Calculated properties

K2LiGaF6 (#225) was studied in DFT-r2SCAN, where its cell volume equals 497.6 Å³ and its number of formula units Z equals 4.

Within DFT-r2SCAN, La5Cr3Tc3O18 (#8) is found to have a cell volume of 717.5 Å³, a number of formula units Z of 2 and a volume per atom of 12.37 Å³.

Within PBEsol+SOC, MgSn5 (#189) is found to have a cell volume of 152.1 Å³, a number of formula units Z of 1 and a volume per atom of 25.35 Å³.

Within r2SCAN+rVV10, Bi3S4 (#166) is found to have a cell volume (hexagonal axes) of 549.8 Å³ and a number of formula units Z of 3.

YHfTaO6 (#163) was studied in vdW-DF-cx, where its cell volume equals 235.2 Å³, its number of atoms in the cell equals 18 and its volume per atom equals 13.07 Å³.

Within DFT-r2SCAN, MgWP2 (P63/mmc) is found to have a cell volume (8 atoms) of 129.6 Å³.

HfPd (#129) was studied in PET-OMAD-S (machine-learned potential), where its cell volume (Z = 2) equals 71.04 Å³.

Mg6SeTe5 (#65) was studied in PBEsol+D3(BJ), where its cell volume (24 atoms) equals 569.7 Å³.

Within DFT-HSE06, Zr4Si3GeTe2Se2 (#42) is found to have a cell volume of 981.3 Å³ and a number of atoms in the cell of 48.

Within DFT-r2SCAN, NaIBr2 (#166) is found to have a cell volume (hexagonal axes, Z = 3) of 446.5 Å³.

ScPdAs (#129) was studied in r2SCAN+rVV10, where its cell volume equals 103.3 Å³ and its number of atoms in the cell equals 6.

Ca4ZnO5 (#166) was studied in HSEsol, where its cell volume (hexagonal axes) equals 375.0 Å³ and its number of atoms in the cell equals 30.

Within vdW-DF2, H2InI5 (#1) is found to have a cell volume (Z = 1) of 323.8 Å³ and a volume per atom of 40.47 Å³.

η-AuSn4 (#68) was studied in DFT-PBEsol, where its cell volume equals 497.4 Å³, its number of formula units Z equals 4 and its volume per atom equals 24.87 Å³.

TiTaSnSe6 (#156) was studied in r2SCAN+D3(BJ), where its cell volume (Z = 1) equals 210.6 Å³ and its volume per atom equals 23.40 Å³.

SrNi2Si2 (I4/mmm) was studied in DFT-PBE, where its cell volume equals 168.4 Å³ and its number of formula units Z equals 2.